First-principles data

DFT-r2SCAN predicts that FePrSi2 (P21/m) has a unit-cell volume (8 atoms) of 143.0 Å³.

BLYP predicts that SbAs (R3m) (remark: it relaxed far from the starting structure) has a unit-cell volume (hexagonal axes, 6 atoms) of 436.0 Å³.

SevenNet-0 (machine-learned potential) gives RuNi3Si8 (Cmmm) a unit-cell volume of 330.9 Å³ and a number of atoms in the cell of 24.

BEEF-vdW gives AlBN2 (P-6m2) (remark: doubtful: it relaxed to a cell whose proportions differ from the given one's by over 8%) a unit-cell volume (Z = 1) of 55.60 Å³.

DFT-r2SCAN gives Bi2RhIrBa2F2 (P-4m2) a unit-cell volume (Z = 1) of 188.3 Å³.

DFT-r2SCAN predicts that Al2Ta3ZrC2 (P3m1) has a unit-cell volume (8 atoms) of 119.3 Å³.

OFR2 gives SbAlO3 (R3m) a unit-cell volume (hexagonal axes, Z = 3) of 169.4 Å³ and a volume per atom of 11.29 Å³.

SG4 predicts that CaPtSi (P4/nmm) has a unit-cell volume of 119.3 Å³, a number of atoms in the cell of 6 and a volume per atom of 19.88 Å³.

DFT (LDA) gives MnRuIrMgC (Pmmm) (remark: not the ground state) a unit-cell volume of 61.31 Å³, a number of formula units Z of 1 and a volume per atom of 12.26 Å³.

DFT-r2SCAN gives Ba4AlGaTe8 (Pm) a unit-cell volume of 524.1 Å³ and a number of formula units Z of 1.

DFT-r2SCAN predicts that CuRuLa (Imma) has a unit-cell volume of 217.7 Å³ and a number of atoms in the cell of 12.

r2SCAN+rVV10 gives Ti21ZnLi2Se42I (R3) a unit-cell volume (hexagonal axes, 201 atoms) of 5168 Å³.

DFT-r2SCAN predicts that CdGa4As4S (R3m) has a unit-cell volume (hexagonal axes, Z = 3) of 696.3 Å³.

r2SCAN+D4 predicts that wolframite-type MoMnO4 (P2/c) has a unit-cell volume (12 atoms) of 132.8 Å³ and a volume per atom of 11.07 Å³.

PET-OMat-S (machine-learned potential) gives PtMo5Nb6 (Immm) a unit-cell volume (24 atoms) of 406.2 Å³.

PET-MAD-S 1.6 (machine-learned potential) gives CaCd2As2 (P-3m1) a unit-cell volume (5 atoms) of 121.0 Å³ and a volume per atom of 24.20 Å³.